DFT results

Formula, Space group, Method, Result, experimental value
vanadium boride (VB₄), Immm, r2SCAN, density 4.00 g/cm^3; energy above the convex hull of competing phases 144 meV/atom; cohesion energy 6.21 eV per atom; D(EF) 0.31 per eV per atom, -
beta-Li₂TiO₃, C2/c, r2SCAN, density 3.46 g/cm^3; energy above the convex hull of competing phases -56 meV/atom; cohesion energy 5.60 eV per atom, "density 3.411 g/cm³ (β, ceramic, biphasic sample, nominal 90 mol% Li2TiO3 in Li4SiO4, XRD Rietveld refinement)"
HfBiSb, P4/nmm, r²SCAN+rVV10, density 11.29 g/cm^3; energy above the convex hull of competing phases 144 meV/atom; cohesion energy 4.30 eV per atom; D(EF) 0.42 per eV per atom, -
Ba3Sr3Zn2In, P-62m, r2SCAN, density 4.13 g/cm^3, -
GaP₃O₉, Cc, r2SCAN, density 3.26 g/cm^3; energy above the convex hull of competing phases 8 meV/atom; cohesion energy 5.25 eV per atom, -
Zr2S5, P21/m, r²SCAN+rVV10, density 3.72 g/cm^3; energy above the convex hull of competing phases 2 meV/atom; cohesion energy 5.50 eV per atom, Zr2S5 (phase not stated): density 4.1 g/cm³
Ti5Co4Pt, P4/mmm, PBEsol, density 8.443 g/cm^3; mean NN distance 2.555 angstrom; unit cell dimension a 2.882 angstrom; average distance from the Pt site to its 12 nearest neighbors 2.806 angstrom, -
ordered Mg₀.₆Hg₀.₄Te, R3m, r2SCAN, density 5.359 g/cm^3; mean NN distance 2.810 angstrom; unit cell dimension a 4.614 angstrom; c-axis length 56.07 angstrom; average distance from the Mg site to its 4 nearest neighbors 2.804 angstrom, -
amorphous As38Ge22Se28.4Te11.6, -, a learned potential, density 4.608 g/cm^3; total atomic number density 33.980 atoms/nm³; average coordination 2.850, -
intermetallic HfIr₂, I4₁/amd, r2SCAN, density 19.52 g/cm^3; energy above the convex hull of competing phases -7 meV/atom; cohesion energy 7.79 eV per atom; D(EF) 0.54 per eV per atom, -
barium indium oxide (BaIn₂O₄), Fd3̄m, r2SCAN, density 6.36 g/cm^3; energy above the convex hull of competing phases 65 meV/atom; cohesion energy 4.71 eV per atom, -
IrTe3, Pca21, r²SCAN+rVV10, density 9.45 g/cm^3; energy above the convex hull of competing phases 16 meV/atom; cohesion energy 4.05 eV per atom; D(EF) 0.15 per eV per atom, IrTe3 (phase not stated): density 9.5 g/cm³ (298 K)
Sc3MgNi4, R-3m, r2SCAN, density 5.41 g/cm^3; energy above the convex hull of competing phases 31 meV/atom; cohesion energy 4.42 eV per atom; D(EF) 0.63 per eV per atom, -
Ba2PI, R-3m, r2SCAN, density 4.40 g/cm^3; energy above the convex hull of competing phases -89 meV/atom; cohesion energy 3.89 eV per atom, density 4.48 g/cm³ (anti-α-NaFeO2 type)
CrAg3Te4, P-43m, r2SCAN, density 5.462 g/cm^3; mean NN distance 2.667 angstrom; unit cell dimension a 6.458 angstrom; average distance from the Te site to its 4 nearest neighbors 2.713 angstrom, -
iron rhodium aluminum silicide (Fe₄RhAlSi₄), P4mm, r2SCAN, density 7.12 g/cm^3; cohesion energy 5.01 eV per atom; D(EF) 0.176 per eV per atom, -